Calculated properties

Task: estimate the r²SCAN+U, of the electrons alone, at long wavelengths result for orthorhombic Cu2SiO3 (space group Pmmn).
Answer: birefringence 0.250 and optical index n 2.329

Task: estimate the DFT-r2SCAN result for hexagonal Ti4ZnC2S (space group P-6m2).
Answer: product of resistivity and electron mean free path along the least favourable axis 67.2 ×10⁻¹⁶ Ω m²

Task: estimate the GW (G0W0 from HSE06) result for orthorhombic C2N2S2Se (space group Pnma) (pressure: 1 GPa).
Answer: calculated energy band gap 4.42 eV

Q: What does DFT-r2SCAN give for trigonal MgCu2Ag (space group P3)?
A: The D_calc is 7.23 g/cm³, the E_compound − E_competing phases is 16 meV per atom, the E_coh is 3.18 eV per atom and the Fermi-level density of states is 0.33 per eV per atom.

Q: What does r²SCAN+rVV10 with HSE06 band edges give for Se-site Cl in monoclinic BiSe2 (space group C2/m) (Wyckoff site 4i, x = 0.31, y = 0, z = 0.38)?
A: The trap level Et − Ev (1+/0) is 0.79 eV and the donor ionization energy (1+/0) is 0.00 eV.

Q: What does DFT-HSE06 give for PbInGaF6 (space group P312)?
A: The calculated energy band gap is 4.23 eV.

Q: What does DFT-r2SCAN give for monoclinic Ca2GaGeN (space group P2_1/m) (temperature: 300 K)?
A: The Λ_median of heat-carrying phonons is 43 nm, the median speed of heat-carrying phonons is 2.9 km/s and the median relaxation time τ of the heat carriers is 13 ps.

Task: estimate the HSE06 with spin–orbit coupling result for n-type carriers in monoclinic BaAgBiTe3 (space group P2_1/m).
Answer: maximum S²σ/τ at 300 K 6.1 ×10¹⁰ W/(m K² s), maximum S²σ/τ at 600 K 11 ×10¹⁰ W/(m K² s) and maximum S²σ/τ at 900 K 15 ×10¹⁰ W/(m K² s)

Task: estimate the DFT-HSE06 result for cubic PtSi2 (space group Fm-3m).
Answer: atomic volume 15.8 Å³ per atom

Task: estimate the r²SCAN+rVV10 result for trigonal Nb3TeI6Br (space group P3m1).
Answer: hull distance 23 meV per atom, E_coh 3.72 eV per atom, D_calc 5.96 g/cm³ and spin-orbit-corrected formation energy per atom -0.701 eV per atom

Task: estimate the AM05 result for monoclinic BeMgCd2TeSe3 (space group Cm).
Answer: hole eff. mass (directional harmonic avg.) 0.328 m0 and E_mix (ref. BeMgCd2Te4 and BeMgCd2Se4, both P-42m) 13.71 meV per atom

Q: What does rVV10 give for A15 Ti3Ir (space group Pm-3n)?
A: The spin magnetic moment μS on the titanium atom is 0.00 μB.

Task: estimate the r²SCAN+U result for tetragonal Tl3Cu2F7 (space group I4/mmm).
Answer: E_f -1.92 eV per atom

Q: What does DFT-r2SCAN give for hexagonal Ti2PtAs2 (space group P6_3/mmc)?
A: The orbital-resolved DOS at EF for Ti 3d (eV⁻¹ per Ti atom) is 0.70, the orbital-resolved DOS at EF for Pt 5d (eV⁻¹ per Pt atom) is 0.093, the orbital-resolved DOS at EF for As 4s (eV⁻¹ per As atom) is 0.014 and the orbital-resolved DOS at EF for As 4p (eV⁻¹ per As atom) is 0.038.

Q: What does DFT-r2SCAN give for orthorhombic CaSc2S4 (space group Cmcm)?
A: The elastic stiffness constant C44 is 35.6 GPa, the elastic stiffness constant C55 is 36.0 GPa and the elastic stiffness constant C66 is 56.9 GPa.

Task: estimate the DFT-r2SCAN result for hexagonal Cr3Fe3Ga2B (space group P-62m).
Answer: total magnetic moment per atom 0.00 μB per atom

Task: estimate the DFT-r2SCAN result for monoclinic BaTiO3 (space group C2/c).
Answer: single-axis rms displacement u_rms (Ba, 298 K) 0.097 Å, single-axis rms displacement u_rms (Ti, 298 K) 0.080 Å and single-axis rms displacement u_rms (O, 298 K) 0.108 Å

Q: What does DFT-r2SCAN give for BiIrTe (space group P213) (at 600 K)?
A: The upper cut-off frequency enclosing 50% of the integrated spectral thermal conductivity κ(ω) is 51 cm-1 and the upper cut-off frequency enclosing 90% of the integrated spectral thermal conductivity κ(ω) is 99 cm-1.

Q: What does r²SCAN+rVV10 give for ZrNBr (space group Pmmn) (at 600 K)?
A: The 50% thermal conductivity accumulation frequency at 100 nm grain size is 129 cm-1 and the 90% thermal conductivity accumulation frequency at 100 nm grain size is 548 cm-1.

Q: What does r²SCAN+rVV10 give for La4Bi2PN2 (space group C2/m)?
A: The shear modulus μ is 19.6 GPa, the Young modulus is 50.2 GPa, the Poisson's ratio ν is 0.28, the D_calc is 6.40 g/cm³, the bulk modulus of elasticity is 34.9 GPa and the Ranganathan–Ostoja-Starzewski anisotropy index is 2.2.

Q: What does r²SCAN+U give for hexagonal LiMnBO3 (space group P-6)?
A: The Curie–Weiss temperature is -64 K.

Q: What does r²SCAN+rVV10 give for tetragonal Ba2Se3 (space group I4_1md)?
A: The hull distance is 48 meV per atom, the E_coh is 4.41 eV per atom and the D_calc is 5.36 g/cm³.

Q: What does DFT-r2SCAN give for a H interstitial defect in rhombohedral CoNiSi4 (space group R-3m) (remark: in a cell of 18 atoms)?
A: The interstitial hydrogen binding energy is -1.23 eV and the relaxation volume Ω_rel of an interstitial hydrogen atom is 3.0 Å³.

Task: estimate the r²SCAN+U result for CoAs2O6 (space group P-31m).
Answer: vibrational free energy at 50 K 82 meV per atom, vibrational free energy at 100 K 82 meV per atom, vibrational free energy at 200 K 76 meV per atom, vibrational free energy at 298 K 64 meV per atom, vibrational free energy at 600 K -4 meV per atom and vibrational free energy at 1000 K -149 meV per atom

Q: What does r²SCAN+rVV10 give for monoclinic MnPS4 (space group C2/m)?
A: The u_rms(Mn) along a at 298 K is 0.091 Å, the √⟨u_b²⟩ of Mn at 298 K is 0.065 Å, the r.m.s. amplitude of thermal vibration of Mn along the c-axis at T = 298 K is 0.064 Å, the u_rms(P) along a at 298 K is 0.095 Å, the √⟨u_b²⟩ of P at 298 K is 0.076 Å and the r.m.s. amplitude of thermal vibration of P along the c-axis at T = 298 K is 0.077 Å.

Task: estimate the r²SCAN with HSE06 band edges result for Au3Mg on amorphous HfO2 (remark: a learned potential made the glass; doubtful).
Answer: Schottky barrier height for holes 3.91 eV

Task: estimate the r²SCAN+rVV10 result for orthorhombic TlMoO2F3 (space group Imma).
Answer: energy offset between the first and second valence bands 0.25 eV

Q: What does DFT-r2SCAN give for orthorhombic TlLa2SbO7 (space group Imma)?
A: The hull distance is 0.0 meV per atom, the E_coh is 5.42 eV per atom, the D_calc is 7.40 g/cm³ and the spin-orbit-corrected formation energy per atom is -2.466 eV per atom.

Task: estimate the DFT-r2SCAN result for trigonal CaRhSbO6 (space group P-31c).
Answer: unsigned quadrupole coupling constant (QCC) of O 5.08 MHz and highest O NQR frequency 1.38 MHz

Q: What does DFT-r2SCAN give for cubic AlP?
A: The hull distance is 0.0 meV per atom, the E_coh is 4.23 eV per atom and the D_calc is 2.34 g/cm³.
Experimentally, AlP (F-43m) has a cohesive energy of 4.26 eV per atom and a density of 2.4 g/cm³ (cubic, 300 K).

Q: What does DFT-r2SCAN give for orthorhombic Ca2Cu (space group Pnma)?
A: The Re εr at 633 nm wavelength is -12 and the absorptive part ε2 of the complex permittivity for 633 nm light is 8.3.

Q: What does DFT-r2SCAN give for ZrFeCoGa (space group F-43m)?
A: The total magnetic moment per atom is 0.00 μB per atom.